Task: estimate the DFT (r2SCAN) result for LiAcSbH (space group P3m1).
Answer: total magnetic moment 0.00 μB per formula unit

Q: What does PBE+U give for Na₂ZnVF₇ (space group Imma) (remark: another spin order may be lower)?
A: The magnetic moment is 2.00 μB/formula unit.

Q: What does DFT (r2SCAN) give for Hf₈MnPt₂ (space group C2/m)?
A: The magnetic moment is 0.00 μB per formula unit.

Q: What does DFT (r2SCAN) give for Cu₂MnCl₄ (space group Cmmm)?
A: The magnetic moment is 0.00 μB per formula unit.

Task: estimate the DFT (r2SCAN) result for Mo₄Si (space group Pnnm).
Answer: magnetic moment per formula unit 0.00 μB

Task: estimate the DFT (r2SCAN) result for VPt3 (space group P63/mmc) (remark: other calculations of this phase find no net moment).
Answer: magnetic moment 1.13 μB/formula unit

Q: What does DFT (r2SCAN) give for HfTi₃NbN₅ (space group R3m)?
A: The total spin moment is 0.00 μB per formula unit.

Task: estimate the DFT (r2SCAN) result for sulvanite Cu3VS4 (space group P-43m).
Answer: net magnetic moment 0.00 μB/formula unit

Task: estimate the DFT (r2SCAN) result for CsGd₂CuS₄ (space group Cmcm).
Answer: net magnetic moment 0.00 μB/formula unit

Q: What does DFT (r2SCAN) give for LaPd₃Pt₂ (space group Cmmm)?
A: The total spin moment per formula unit is 0.00 μB.

Task: estimate the DFT (r2SCAN) result for Li₂LaGe (space group Fm-3m).
Answer: net moment per formula unit 0.00 μB

Task: estimate the DFT (r2SCAN) result for hexagonal ZrO.
Answer: M_tot per f.u. 0.00 Bohr magnetons

Q: What does SCAN give for MgNiCr₄O₈ (space group F-43m) (remark: another spin order may be lower)?
A: The total magnetic moment is 14.0 μB per formula unit.

Task: estimate the DFT (r2SCAN) result for AuSeO₃ (space group P-1).
Answer: magnetic moment per formula unit 0.00 μB

Task: estimate the r2SCAN0 result for cubic perovskite CsMgCl₃ (space group Pm-3m).
Answer: magnetic moment per formula unit 0.00 μB

Task: estimate the DFT-PBEsol result for AuCo₄In₃ (space group P-6m2) (remark: another spin order may be lower).
Answer: M_tot per f.u. 6.90 Bohr magnetons

Task: estimate the DFT (r2SCAN) result for tondiite Cu₃Mg(OH)₆Cl₂.
Answer: magnetic moment 0.00 μB/formula unit

Task: estimate the PBEsol+SOC result for trirutile Ta₂VO₆ (remark: not the ground state).
Answer: total spin moment 2.98 μB per formula unit

Task: estimate the r2SCAN+rVV10 result for FePbO₃ (space group R-3).
Answer: net magnetic moment 4.0 μB per formula unit

Q: What does DFT (r2SCAN) give for Mg2ZnGa (space group I4/mcm)?
A: The total magnetic moment is 0.00 μB per formula unit.

Task: estimate the GAM result for CeLiGe (space group P63/mmc) (remark: another spin order may be lower).
Answer: magnetic moment 1.07 μB/formula unit

Task: estimate the DFT-PBEsol result for SrCuBi (space group P6₃/mmc).
Answer: total magnetic moment 0.00 μB/formula unit

Q: What does DFT (r2SCAN) give for CrRh₃O₆ (space group R3) (remark: the magnetic order is undecided)?
A: The net magnetic moment is 3.0 μB/formula unit.

Q: What does DFT (r2SCAN) give for Sr₂Mn₂ZnAs₃ (space group I4mm) (remark: not the ground state)?
A: The net magnetic moment is 6.44 μB per formula unit.

Task: estimate the r2SCAN+rVV10 result for FrSbS₃ (space group P2₁).
Answer: total spin moment per formula unit 0.00 μB

Q: What does DFT (r2SCAN) give for SnSi₅ (space group Cmce)?
A: The total spin moment is 0.00 μB/formula unit.

Q: What does DFT (r2SCAN) give for famatinite (Cu₃SbS₄)?
A: The M_tot per f.u. is 0.00 Bohr magnetons.

Q: What does DFT (r2SCAN) give for Rh₂AlGe (space group P4/mmm)?
A: The total magnetic moment per formula unit is 0.00 μB.

Q: What does r2SCAN+rVV10 give for cinnabar-type HgSe?
A: The total magnetic moment per formula unit is 0.00 μB.

Task: estimate the vdW-DF result for Ti₅Ag₃ (space group P-4m2) (remark: another spin order may be lower).
Answer: magnetic moment 1.63 μB/formula unit

Q: What does HSE06+D3 give for BaMnF₄ (space group Cmc2₁) (remark: in its own antiferromagnetic order)?
A: The magnetic moment is 0.00 μB per formula unit.

Q: What does DFT (r2SCAN) give for NbMn₆Ge₆ (space group P6/mmm)?
A: The net magnetic moment is 0.00 μB per formula unit.